DFT results

Q: What does DFT-r2SCAN give for Sr6Cu2N [P21/c]?
A: The resistivity times mean free path along worst axis is 42.1 ×10⁻¹⁶ Ω m².

Q: What does DFT-r2SCAN give for TiTa$_{2}$Pt [P4$_{2}$/mmc]?
A: The resistivity times mean free path along worst axis is 21.7 ×10⁻¹⁶ Ω m².

Task: estimate the DFT-r2SCAN result for Pd$_{7}$InP$_{2}$ [I4/mmm].
Answer: resistivity times mean free path along worst axis 18.6 ×10⁻¹⁶ Ω m²

Q: What does DFT-r2SCAN give for Sr3Rh4As4 [Pmmm]?
A: The resistivity times mean free path along worst axis is 38.7 ×10⁻¹⁶ Ω m².

Task: estimate the DFT-r2SCAN result for TiNb$_{5}$ [C2/m].
Answer: resistivity times mean free path along worst axis 7.66 ×10⁻¹⁶ Ω m²

Task: estimate the DFT-r2SCAN result for NbFe$_{2}$Pd$_{6}$ [C2/m].
Answer: resistivity times mean free path along worst axis 18.2 ×10⁻¹⁶ Ω m² and spin polarisation of current -2 %

Q: What does DFT-r2SCAN give for MnNi14Ir [Amm2]?
A: The resistivity times mean free path along worst axis is 12.0 ×10⁻¹⁶ Ω m² and the spin polarisation of current is 43 %.

Q: What does DFT-r2SCAN give for Sc$_{5}$ZrPd$_{4}$ [P4/mmm]?
A: The resistivity times mean free path along worst axis is 21.5 ×10⁻¹⁶ Ω m².

Q: What does DFT-r2SCAN give for EuScIn6 [P4/mmm]?
A: The resistivity times mean free path along worst axis is 17.9 ×10⁻¹⁶ Ω m².

Q: What does DFT-r2SCAN give for RhGa$_{2}$Sn [Cmcm]?
A: The resistivity times mean free path along worst axis is 21.3 ×10⁻¹⁶ Ω m².

Task: estimate the DFT-r2SCAN result for Ca2HfNbAs4 [P2/m].
Answer: resistivity times mean free path along worst axis 51.0 ×10⁻¹⁶ Ω m²

Q: What does DFT-r2SCAN give for Y$_{2}$TiRh$_{5}$B$_{2}$ [P4/mbm]?
A: The resistivity times mean free path along worst axis is 67.7 ×10⁻¹⁶ Ω m².

Task: estimate the DFT-r2SCAN result for RuBiAs [P21/c].
Answer: resistivity times mean free path along worst axis 40.5 ×10⁻¹⁶ Ω m²

Task: estimate the DFT-r2SCAN result for Ba$_{2}$In$_{2}$Sn$_{3}$ [C2/m].
Answer: resistivity times mean free path along worst axis 45.2 ×10⁻¹⁶ Ω m²

Task: estimate the DFT-r2SCAN result for Ti$_{4}$IrAg [P4/mmm].
Answer: resistivity times mean free path along worst axis 27.6 ×10⁻¹⁶ Ω m²

Task: estimate the DFT-r2SCAN result for RhBiSb [P2$_{1}$/c].
Answer: resistivity times mean free path along worst axis 129 ×10⁻¹⁶ Ω m²

Q: What does DFT-r2SCAN give for Sc4GeSe2S [P2/m]?
A: The resistivity times mean free path along worst axis is 25.2 ×10⁻¹⁶ Ω m².

Task: estimate the DFT-r2SCAN result for Rb$_{3}$AgPd$_{2}$F$_{9}$ [P$\bar{3}$m1].
Answer: resistivity times mean free path along worst axis 675 ×10⁻¹⁶ Ω m²

Q: What does DFT-r2SCAN give for the neodymium palladium silicide NdPd2Si2 [I4/mmm, #139]?
A: The resistivity times mean free path along worst axis is 14.8 ×10⁻¹⁶ Ω m².

Q: What does DFT-r2SCAN give for Ba2LaAg [P4mm]?
A: The resistivity times mean free path along worst axis is 993 ×10⁻¹⁶ Ω m².

Q: What does DFT-r2SCAN give for Lu$_{2}$Ni$_{2}$Al [Immm]?
A: The resistivity times mean free path along worst axis is 27.6 ×10⁻¹⁶ Ω m².

Q: What does DFT-r2SCAN give for Nb$_{2}$Rh$_{3}$Ir$_{3}$ [Pmmm]?
A: The resistivity times mean free path along worst axis is 13.4 ×10⁻¹⁶ Ω m².

Q: What does DFT-r2SCAN give for LaCo$_{4}$Ge$_{6}$ [I$\bar{4}$2m]?
A: The resistivity times mean free path along worst axis is 80.1 ×10⁻¹⁶ Ω m².

Task: estimate the DFT-r2SCAN result for ZrPd$_{5}$Au$_{2}$ [Pbam].
Answer: resistivity times mean free path along worst axis 33.0 ×10⁻¹⁶ Ω m²

Task: estimate the DFT-r2SCAN result for NiAuAs4 [P21/c].
Answer: resistivity times mean free path along worst axis 16.8 ×10⁻¹⁶ Ω m²

Q: What does DFT-r2SCAN give for Zr2Pd2In [P42/mnm]?
A: The resistivity times mean free path along worst axis is 29.5 ×10⁻¹⁶ Ω m².

Task: estimate the DFT-r2SCAN result for Mo$_{2}$CrSi [P4$_{2}$/mmc].
Answer: resistivity times mean free path along worst axis 11.8 ×10⁻¹⁶ Ω m²

Task: estimate the DFT-r2SCAN result for La2NiRhGe4 [Amm2].
Answer: resistivity times mean free path along worst axis 36.6 ×10⁻¹⁶ Ω m²

Q: What does DFT-r2SCAN give for SrNbO3 [Pnma]?
A: The resistivity times mean free path along worst axis is 15.0 ×10⁻¹⁶ Ω m².

Task: estimate the r²SCAN+rVV10 result for NH4Te2·NH3 [P1].
Answer: resistivity times mean free path along worst axis 487 ×10⁻¹⁶ Ω m²

Q: What does DFT-r2SCAN give for Ba$_{2}$Sr$_{3}$InAl$_{5}$ [P$\bar{6}$m2]?
A: The resistivity times mean free path along worst axis is 33.9 ×10⁻¹⁶ Ω m².

Q: What does DFT-r2SCAN give for TiCuZn$_{6}$ [Amm2]?
A: The resistivity times mean free path along worst axis is 21.8 ×10⁻¹⁶ Ω m².